Computed values

Within r²SCAN, Ag₃ZnGa₇ (C2/m) is found to have a unscreened plasma energy of free electrons of 6.21 eV, a least unscreened plasma energy over polarisations of 5.59 eV, a lowest plasmon of 12.40 eV, a plasmonic quality −ε1/ε2 at 633 nm of 0.91, a sunlight absorbed by an opaque piece of 21 % and a daylight through a 10 nm film of 14 %.
Within r2SCAN+rVV10, CsRb₂TaPo₄ (I4̄2m) is found to have a mean Bader charge (Cs) of 0.74 e, a mean Bader charge (Rb) of 0.78 e, a mean Bader charge (Ta) of 1.31 e and a mean Bader charge (Po) of -0.90 e.
Li₃Co₃MnO₈ (C2/m) was studied in r2SCAN+U, where its electron mass (along a) equals 1.7 m_e, its electron mass (along b) equals 3.4 m_e and its electron mass (normal to the ab plane) equals 7.6 m_e.
amorphous Si94Zr6 oxynitride with 93% N was studied in r2SCAN+rVV10 (remark: a learned potential made the glass; this method failed its lab check; its conductivities tend to be low), where its Allen-Feldman thermal conductivity at 300 K equals 1.35 W/(m K) and its thermal diffusivity at 300 K equals 0.649 mm²/s.
Within r²SCAN, RbVO(P₂O₇) (P2₁/c) is found to have a bulk modulus of 28 GPa.
Tl₃SbO₇ (Cmcm) was studied in r²SCAN, where its permittivity at 633 nm (ε1) equals 6.3 and its permittivity at 633 nm (ε2) equals 2.3.
Within r²SCAN, YGaAl₂ (Cmcm) is found to have a unscreened plasma energy of free electrons of 4.48 eV, a least unscreened plasma energy over polarisations of 4.02 eV, a lowest plasmon of 14.18 eV, a sunlight absorbed by an opaque piece of 41 %, a daylight through a 10 nm film of 19 % and a width of hyperbolic range of 0.00 eV.
V_Bi in BiCuO₂ (P2₁/m) (in the growth limit that most favours this defect) was studied in r2SCAN+rVV10 with HSE06 band edges (remark: further charges may be stable), where its formation energy with Fermi level at valence band top (charge +1) equals 5.95 eV, its formation energy with Fermi level at valence band top (charge -1) equals 5.45 eV, its formation energy with Fermi level at valence band top (charge -2) equals 5.56 eV and its formation energy with Fermi level at valence band top (charge -3) equals 6.11 eV.
(H₃O)NO₃ (oxonium nitrate) (Pna2₁) was studied in r2SCAN+rVV10, where its hole mass (along c) equals 28 m_e.
Within GGA-PBEsol, NaYO2 (P63/mmc) (+2% uniaxial strain along [11-20], other dimensions held) is found to have a static dielectric constant of 16.1.
Within r²SCAN, Sc₄Ni₂PtCu (R3̄m) is found to have a width of hyperbolic range of 0.00 eV and a mean interband ε2 from 800 to 2500 nm of 26.
Within r²SCAN, LaAlF₆ (R3̄m) is found to have a volume of 11.5 Å³/atom.
When SiC (4H, P63mc) is measured, the thermal conductivity is 345 W/(m K) (single crystal, along c, 300 K, semi-insulating). When SiC (6H, P63mc) is measured, the thermal conductivity is 4.9 W/(cm K), or 490 W/(m K) (293 K, doping 1e17 cm-3). When SiC (hexagonal α, P63mc) is measured, the thermal conductivity is 490 W/(m K) (single crystal, in the basal plane, 298 K). Within r²SCAN, 21R-carborundum (R3m) is found to have a lowest optical phonon at the zone centre (negative if imaginary) of 129.2 cm⁻¹, a mean lattice thermal conductivity at 300 K of 366.3 W/(m K), a lattice thermal conductivity across the c axis at 300 K of 410.3 W/(m K), a lattice thermal conductivity along the c axis at 300 K of 278.3 W/(m K) and a mean lattice thermal conductivity at 300 K with a single isotope of each element of 412.5 W/(m K).
Within r²SCAN, Co₂Al₃ (I4/mmm) is found to have a plasma frequency of 3.71 eV, a rms Fermi velocity of 5.06 ×10⁵ m/s, a resistivity times mean free path of 20.5 ×10⁻¹⁶ Ω m², a lowest plasma frequency of 1.48 eV, a highest plasma frequency of 4.43 eV and a resistivity times mean free path along best axis of 15.1 ×10⁻¹⁶ Ω m².
Sn3GeSe4 (Pm) was studied in r2SCAN+rVV10, where its electron mass (at 10° from the normal to the bc plane) equals 0.21 m_e, its electron mass (along b) equals 0.25 m_e and its electron mass (at 10° from c) equals 0.52 m_e.
Within r²SCAN, Ca₅As₄P₄ (C2/m) is found to have an electron mass (along b) of 0.36 m_e, an electron mass (at 8° from the normal to the bc plane) of 0.37 m_e and an electron mass (at 8° from c) of 2.7 m_e.
Within strained cells' stresses (r2SCAN), LaBiO₄ (C2/c) is found to have a longitudinal modulus, as AMSET was given it of 192 GPa.
Within HISS, Y₂ErZn₆Al₆ (Fmmm) is found to have a magnetic moment of 0.20 μB/atom.
Ge₃Sb₄O₁₂ (I4̄3d) was studied in r²SCAN, where its static dielectric constant equals 10.8.
Within r²SCAN, Gd₃Ni₁₉B₁₀ (C2/m) is found to have a resistivity times mean free path along worst axis of 27.3 ×10⁻¹⁶ Ω m² and a spin polarisation of current of 1 %.
Within r2SCAN+rVV10 with HSE06 band edges, N_S in ordered CdSe₀.₂S₀.₈ (R3m) (Wyckoff position 3a at (0, 0, 0.25), chemical potentials most favourable to the defect) (remark: further charges may be stable) is found to have a formation energy with Fermi level in mid gap of 2.90 eV.
Within r2SCAN+U, Cu3Ge2Os2O12 (Pn-3) is found to have a density of 7.83 g/cm³ and an energy above competing phases of 46 meV/atom.
Within r2SCAN+U, RaMnP₂O₇ (P1̄) is found to have an elastic constant (C45) of 4.9 GPa, an elastic constant (C46) of 1.9 GPa and an elastic constant (C56) of -2.2 GPa.
HfCuB (Cmcm) was studied in r²SCAN, where its mean interband ε2 from 800 to 2500 nm equals 13.
Within r2SCAN+SOC, Cu₂In (C2/c) (-1.2% isotropic strain within the (010) plane) is found to have a density of states within about 0.2 eV of the Fermi level of 0.273 states/eV per atom, an energy relative to the unstrained cell of 2.445 meV/atom and a mean in-plane stress, positive in tension of -2.108 GPa.
Within r²SCAN, Ba₄Rh₃O₁₀ (P2₁/c) is found to have a log moment slope with log volume of 0.13 and a hydrostatic bulk modulus of 101 GPa.
ordered CdSe₀.₅Te₀.₅ (I4̄2d) was studied in TM, where its formation energy equals -0.42 eV/atom.
Within r2SCAN+rVV10, HgZn3Se4 (Pmn21) is found to have an electron mass (along c) of 0.099 m_e, an electron mass (along a) of 0.11 m_e and an electron mass (along b) of 0.12 m_e.
PbRuF₆ (P1̄) was studied in r2SCAN shifted to the HSE06 gap, where its calculated onset above band gap equals 0.12 eV, its onset of direct absorption at 10 per μm equals 5.07 eV, its direct absorption at 589 nm equals 0.00 per μm and its efficiency of an ideal solar cell 0.5 μm thick by direct absorption equals 9.0 %.
Rb₃Ba₂PaS₆ (C2/m) was studied in r2SCAN+rVV10, where its energy above hull equals 0.0 meV/atom, its cohesive energy equals 4.68 eV/atom, its density equals 4.15 g/cm³ and its formation energy with spin-orbit coupling equals -1.997 eV/atom.
PdGeTeO6 (P-31c) was studied in r²SCAN, where its elastic constant (C11) equals 330 GPa, its elastic constant (C12) equals 152 GPa, its elastic constant (C13) equals 83.8 GPa, its elastic constant (C33) equals 170 GPa, its elastic constant (C44) equals 61.8 GPa and its elastic constant (C15) equals 12.5 GPa.
CB electrons in spinel tritin tetranitride was studied in HSE06 with spin–orbit coupling, where its Seebeck coefficient at 300 K (doping 1e+18 per cm³) equals -241 μV/K, its Seebeck coefficient at 300 K (doping 1e+19 per cm³) equals -86 μV/K and its Seebeck coefficient at 300 K (doping 1e+20 per cm³) equals -22 μV/K.